{"formula": "orthorhombic Y2NiSi", "sg": "Amm2, #38", "xc": "r2SCAN", "formation energy [eV/atom]": -0.7}
{"formula": "hexagonal ReB2", "sg": "P63/mmc", "xc": "r2SCAN", "formation energy [eV/atom]": -0.5}
{"formula": "hexagonal SrMg2Ag3", "sg": "P6/mmm, #191", "xc": "MACE-MPA-0 (machine-learned potential)", "formation energy [eV/atom]": -0.2}
{"formula": "rhombohedral La2AsBi", "sg": "R-3m, #166", "xc": "HSE06", "remark": "doubtful: it includes the strain energy of another functional's geometry", "formation energy [eV/atom]": -1.5}